tetragonal Sb2S2Te [I4/mmm, #139] was studied in PET-MAD-S 1.6 (machine-learned potential), where its volume of the conventional unit cell equals 256.2 Å³ and its number of formula units Z equals 2. C48H20Cl4 [P-1] was studied in r2SCAN+rVV10, where its cell volume V equals 738.0 Å³ and its number of atoms in the cell equals 72. CrN [P63/mmc] was studied in rSCAN, where its volume of the conventional unit cell equals 32.07 Å³, its number of formula units Z equals 2 and its volume per atom equals 8.017 Å³. Within r²SCAN, tetragonal MoCo2Cu [I4/mmm, #139] is found to have a cell volume (8 atoms) of 92.96 Å³. Within r2SCAN+U+rVV10, KMnO2 [C2/m] is found to have a unit cell volume of 314.9 Å³ and a number of atoms in the cell of 24. trigonal InBP2 [P3m1, #156] was studied in revPBE, where its conventional cell volume equals 74.74 Å³, its number of formula units Z equals 1 and its volume per atom equals 18.69 Å³. SrScZrPt2 [I-4m2] was studied in r²SCAN, where its conventional cell volume (Z = 2) equals 235.5 Å³. Within r²SCAN, Pb2IF3 [Cmcm] is found to have a unit cell volume (24 atoms) of 591.1 Å³ and a volume per atom of 24.63 Å³. Within PBE, Ta2Re3O15 [R-3m] is found to have a unit-cell volume (hexagonal axes, 60 atoms) of 845.4 Å³ and a volume per atom of 14.09 Å³. cubic LiHfIrGe [F-43m, #216] was studied in r²SCAN, where its unit cell volume (16 atoms) equals 239.5 Å³. orthorhombic Bi2Mg10Te7 [Imm2, #44] was studied in r2SCAN+rVV10, where its unit cell volume equals 1248 Å³, its number of formula units Z equals 2 and its volume per atom equals 32.84 Å³. Within r2SCAN+U, tetragonal CsK2CrO4 [I-42m, #121] is found to have a unit cell volume (16 atoms) of 315.5 Å³.